Simulation summary

[r2SCAN] cubic CsPbCl3 (space group Pm-3m): cell volume = 182.7 Å³, number of formula units Z = 1, volume per atom = 36.53 Å³
[PBEsol] Ge6TeS2Se3 (space group Cm) (remark: doubtful: it relaxed to a cell whose proportions differ from the given one's by over 8%): cell volume = 573.9 Å³, number of formula units Z = 2
[r2SCAN] strontium trisulfide (SrS3) (space group Aea2): cell volume (Z = 4) = 403.2 Å³
[r2SCAN+rVV10] SrZn(CN2)2 (space group Pnma): cell volume = 458.2 Å³, number of formula units Z = 4
[r2SCAN+rVV10] Ba2PtH4 (space group Pnma): cell volume (28 atoms) = 469.0 Å³, volume per atom = 16.75 Å³
[MACE-MPA-0 (machine-learned potential)] Li2TaVN4 (space group C2/m): cell volume (16 atoms) = 157.6 Å³
[LDA] cubic zirconia: cell volume = 127.5 Å³, number of formula units Z = 4
[SevenNet-0 (machine-learned potential)] SnSi3 (space group Pmma): cell volume = 186.4 Å³, number of atoms in the cell = 8
[GFN1-xTB (tight binding)] In2Al3P5 (space group R3m): cell volume (hexagonal axes) = 702.8 Å³, number of formula units Z = 3
[PBE] C15 LaNi2: cell volume = 401.2 Å³, number of formula units Z = 8
[r2SCAN+rVV10] protactinium pentabromide (PaBr5) (space group P21/c): cell volume = 843.6 Å³, number of formula units Z = 4
[r2SCAN+rVV10] AgInBi (space group Immm): cell volume = 292.8 Å³, number of formula units Z = 4
[HSE06] K2Pd3Te4 (space group P4/nmm): cell volume (18 atoms) = 641.9 Å³, volume per atom = 35.66 Å³
[rev-vdW-DF2] WSi4As2P4 (space group P-6m2): cell volume (Z = 1) = 222.2 Å³
[r2SCAN] Co21Cu6Al23Si4 (space group P-43m): cell volume = 626.9 Å³, number of atoms in the cell = 54
[r2SCAN] Cu2ZrP2 (space group P-3m1): cell volume = 77.03 Å³, number of atoms in the cell = 5